First-principles data

At the HSE06+SOC level, orthorhombic SrYCuSe$_{3}$ (space group Cmcm) shows an intrinsic electrical conductivity in the a direction divided by the relaxation time at 900 K of 8.3e-05 ×10¹⁸ per Ω m s, an intrinsic σ/τ along b at 900 K of 3.6e-05 ×10¹⁸ per Ω m s and an intrinsic σ/τ along c at 900 K of 4.4e-05 ×10¹⁸ per Ω m s.
According to HSE06+SOC, Hg5Te4Se (space group R3m) has an undoped electrical conductivity over relaxation time at room temperature of 0.59 ×10¹⁸ per Ω m s, an undoped electrical conductivity over relaxation time at 600 K of 1.6 ×10¹⁸ per Ω m s and an undoped electrical conductivity over relaxation time at 900 K of 2.9 ×10¹⁸ per Ω m s.
At the r2SCAN+SOC level, Ba2AgSi3 (space group Fddd) (remark: The undoped crystal's own electrons and holes change the coefficient by 10 μV/K or more up to 10¹⁹ per cm³ at 300 K, up to 10²⁰ at 600 K and up to 10²¹ at 900 K, and the second set's often at heavier doping and lower temperature too. Those values, of which some even have their sign reversed, hang on the gap, and on giving electrons and holes the same relaxation time. r2SCAN usually makes a gap too narrow) shows an undoped electrical conductivity over relaxation time at room temperature of 0.54 ×10¹⁸ per Ω m s, an undoped electrical conductivity over relaxation time at 600 K of 3.4 ×10¹⁸ per Ω m s and an undoped electrical conductivity over relaxation time at 900 K of 7.7 ×10¹⁸ per Ω m s.
At the HSE06+SOC level, rhombohedral HfNI (space group R-3m) shows an undoped electrical conductivity over relaxation time at 900 K of 0.0028 ×10¹⁸ per Ω m s.
At the HSE06+SOC level, YGaI (space group P-3m1) shows an undoped electrical conductivity over relaxation time at room temperature of 21 ×10¹⁸ per Ω m s, an undoped electrical conductivity over relaxation time at 600 K of 24 ×10¹⁸ per Ω m s and an undoped electrical conductivity over relaxation time at 900 K of 28 ×10¹⁸ per Ω m s.
According to HSE06+SOC, arsenopyrite-type CoSb$_{2}$ has an undoped conductivity-to-relaxation-time ratio in the third most conductive principal direction at room temperature of 23 ×10¹⁸ per Ω m s, an undoped conductivity-to-relaxation-time ratio in the third most conductive principal direction at 600 K of 28 ×10¹⁸ per Ω m s and an undoped conductivity-to-relaxation-time ratio in the third most conductive principal direction at 900 K of 33 ×10¹⁸ per Ω m s.
At the r2SCAN+SOC level, orthorhombic TiSe$_{5}$ (space group Cmcm) (remark: The undoped crystal's own electrons and holes change the coefficient by 10 μV/K or more up to 10¹⁹ per cm³ at 300 K, up to 10¹⁹ at 600 K and up to 10²⁰ at 900 K, and the second set's often at heavier doping and lower temperature too. Those values, of which some even have their sign reversed, hang on the gap, and on giving electrons and holes the same relaxation time. r2SCAN usually makes a gap too narrow) shows an undoped electrical conductivity over relaxation time at room temperature of 1.2 ×10¹⁸ per Ω m s, an undoped electrical conductivity over relaxation time at 600 K of 6.8 ×10¹⁸ per Ω m s and an undoped electrical conductivity over relaxation time at 900 K of 14 ×10¹⁸ per Ω m s.
According to r2SCAN+SOC, beta-TeI (remark: The undoped crystal's own electrons and holes change the coefficient by 10 μV/K or more up to 10¹⁸ per cm³ at 600 K and up to 10¹⁹ at 900 K, and the second set's often at heavier doping and lower temperature too. Those values, of which some even have their sign reversed, hang on the gap, and on giving electrons and holes the same relaxation time. r2SCAN usually makes a gap too narrow) has an intrinsic conductivity normalised by the scattering time τ along the axis of highest σ at 600 K of 0.015 ×10¹⁸ per Ω m s, an intrinsic conductivity normalised by the scattering time τ along the axis of highest σ at 900 K of 0.30 ×10¹⁸ per Ω m s, an intrinsic conductivity per relaxation time σ/τ at 600 K along the second most conductive axis of 0.0064 ×10¹⁸ per Ω m s, an intrinsic conductivity per relaxation time σ/τ at 900 K along the second most conductive axis of 0.12 ×10¹⁸ per Ω m s, an undoped conductivity-to-relaxation-time ratio in the third most conductive principal direction at 600 K of 0.0019 ×10¹⁸ per Ω m s and an undoped conductivity-to-relaxation-time ratio in the third most conductive principal direction at 900 K of 0.030 ×10¹⁸ per Ω m s.